{"formula": "SrPd₂S₃", "sg": "P4₁2₁2", "xc": "DFT-r2SCAN", "effective mass of electrons in the (001) plane [m_0]": 1.2, "electron m* (∥ c) [m_0]": 0.55}
{"formula": "Rb₂PbP₂O₇", "sg": "C2/c", "xc": "DFT-r2SCAN", "effective electron mass at 6° to the a* axis [m_0]": 0.85, "electron effective mass along b [m_0]": 1.1, "electron mass 6° off the c-axis [m_0]": 3.3}
{"formula": "PdSiSeS₂", "sg": "C2/m", "xc": "r²SCAN+rVV10", "electron effective mass along b [m_0]": 0.34, "electron m* at 3° relative to the a–b plane normal [m_0]": 0.45, "effective electron mass at 3° to the a direction [m_0]": 3.0}
{"formula": "LiBr₇", "sg": "P-1", "xc": "r²SCAN+rVV10", "me* along a [m_0]": 0.10, "effective mass of electrons along the ab-plane normal [m_0]": 17, "me* at 4° from the (010) plane normal [m_0]": 28}
{"formula": "Ge₄SiS₆", "sg": "Cc", "xc": "r²SCAN+rVV10", "electron m* at 8° relative to the a–b plane normal [m_0]": 0.50, "electron effective mass along b [m_0]": 2.2, "effective electron mass at 8° to the a direction [m_0]": 4.2}
{"formula": "ordered CdTe₀.₂₅Se₀.₅S₀.₂₅", "sg": "I-42m", "xc": "r²SCAN+rVV10", "effective mass of electrons in the (001) plane [m_0]": 0.11, "electron m* (∥ c) [m_0]": 0.11}
{"formula": "Ta₃SeBr₇", "sg": "P3m1", "xc": "r²SCAN+rVV10", "effective mass of electrons in the (001) plane [m_0]": 7.5, "electron m* (∥ c) [m_0]": 1.2}
{"formula": "Ca₂US₄", "sg": "Pbam", "xc": "DFT-r2SCAN", "electron effective mass along b [m_0]": 2.4, "electron m* (∥ c) [m_0]": 2.5, "me* along a [m_0]": 6.2}
{"formula": "BaReH₉", "sg": "P6₃/mmc", "xc": "DFT-r2SCAN", "effective mass of electrons in the (001) plane [m_0]": 2.2, "electron m* (∥ c) [m_0]": 0.88}
{"formula": "ordered Sr₁.₅Ca₀.₅CuO₃", "sg": "Cm", "xc": "DFT-r2SCAN", "electron effective mass along b [m_0]": 0.78, "effective electron mass at 2° to the a direction [m_0]": 5.5}
{"formula": "NH₄Sb(PO₄)F·H₂O", "sg": "P-1", "xc": "r²SCAN+rVV10", "me* at 5° from the (010) plane normal [m_0]": 0.98, "effective electron mass at 10° to the a* axis [m_0]": 1.1, "electron mass 8° off the c-axis [m_0]": 1.3}
{"formula": "RbBCl₃", "sg": "Pnnm", "xc": "r²SCAN+rVV10", "me* along a [m_0]": 0.71, "electron effective mass along b [m_0]": 0.74, "electron m* (∥ c) [m_0]": 0.87}
{"formula": "SrZnMnSe3", "sg": "Cmcm", "xc": "DFT-r2SCAN", "me* along a [m_0]": 0.34, "electron effective mass along b [m_0]": 1.6, "electron m* (∥ c) [m_0]": 2.8}
{"formula": "Cs₂TaNiSe₄", "sg": "C2/c", "xc": "r²SCAN+rVV10", "electron effective mass along b [m_0]": 10, "me* along a [m_0]": 16}
{"formula": "barium tetragermanate-type BaSi₄O₉", "sg": "P321", "xc": "DFT-r2SCAN", "effective mass of electrons in the (001) plane [m_0]": 0.95, "electron m* (∥ c) [m_0]": 0.43}
{"formula": "Ga₄CO₄", "sg": "Cmc2₁", "xc": "DFT-r2SCAN", "electron m* (∥ c) [m_0]": 0.29, "me* along a [m_0]": 0.29, "electron effective mass along b [m_0]": 0.30}
{"formula": "Rb3Ni2PaO6", "sg": "C2/m", "xc": "r²SCAN+U", "electron effective mass along [101] [m_0]": 6.5}
{"formula": "Bi₄SnTe₇", "sg": "P-3m1", "xc": "r²SCAN+rVV10", "effective mass of electrons in the (001) plane [m_0]": 0.19, "electron m* (∥ c) [m_0]": 1.5}
{"formula": "Tl₃TaSe₂S₂", "sg": "Fmm2", "xc": "r²SCAN+rVV10", "electron effective mass along b [m_0]": 0.49, "electron m* (∥ c) [m_0]": 0.97, "me* along a [m_0]": 3.0}
{"formula": "TbTeI", "sg": "Pmmn", "xc": "r²SCAN+rVV10", "me* along a [m_0]": 0.61, "electron effective mass along b [m_0]": 0.65, "electron m* (∥ c) [m_0]": 1.1}
{"formula": "MgZnHfO₄", "sg": "Imma", "xc": "DFT-r2SCAN", "me* along a [m_0]": 0.38, "electron m* (∥ c) [m_0]": 0.41, "electron effective mass along b [m_0]": 0.45}
{"formula": "C18H32CdN6O6S2", "sg": "P-1", "xc": "r²SCAN+rVV10", "effective electron mass at 2° to the a direction [m_0]": 5.1, "me* at 27° from the (010) plane normal [m_0]": 30}
{"formula": "Cs2Pu2HfSe6", "sg": "C2/m", "xc": "r²SCAN+rVV10", "electron effective mass along b [m_0]": 5.8, "me* along a [m_0]": 13}
{"formula": "MgWO4", "sg": "Pbcn", "xc": "DFT-r2SCAN", "electron effective mass along b [m_0]": 3.0, "me* along a [m_0]": 5.4, "electron m* (∥ c) [m_0]": 26}
{"formula": "ZnPtTeO₆", "sg": "P-31c", "xc": "DFT-r2SCAN", "effective mass of electrons in the (001) plane [m_0]": 0.42, "electron m* (∥ c) [m_0]": 0.39}
{"formula": "KBaFe₂Br₈", "sg": "P1", "xc": "r²SCAN+U+rVV10", "effective mass of electrons at an angle of 2° to the crystallographic b axis [m_0]": 6.9, "effective electron mass at 10° to the a* axis [m_0]": 35}
{"formula": "NaTm(SO₄)₂", "sg": "P2₁/m", "xc": "DFT-r2SCAN", "electron effective mass along b [m_0]": 0.99, "me* along a [m_0]": 3.4, "effective mass of electrons along the ab-plane normal [m_0]": 50}
{"formula": "AgNi(SO₄)F", "sg": "P-1", "xc": "r²SCAN+U", "effective mass of electrons at an angle of 20° to the crystallographic b axis [m_0]": 12, "me* at 16° from [111] [m_0]": 28, "me* at 8° from [10−1] [m_0]": 48}
{"formula": "YNiIO6", "sg": "P312", "xc": "DFT-r2SCAN", "effective mass of electrons in the (001) plane [m_0]": 0.79, "electron m* (∥ c) [m_0]": 0.62}
{"formula": "CsSrTiBr₆", "sg": "P1", "xc": "r²SCAN+U+rVV10", "effective mass of electrons at an angle of 7° to the crystallographic b axis [m_0]": 5.2, "me* along a [m_0]": 16, "electron m* at 7° relative to the a–b plane normal [m_0]": 36}
{"formula": "Rb₂NdPuTe₄", "sg": "P2/m", "xc": "r²SCAN+rVV10", "electron effective mass along b [m_0]": 6.0, "effective electron mass at 7° to the a* axis [m_0]": 41}
{"formula": "Rb₄CeAc₃O₈", "sg": "R-3m", "xc": "r²SCAN+U", "effective mass of electrons in the (001) plane [m_0]": 0.48, "electron m* (∥ c) [m_0]": 0.53}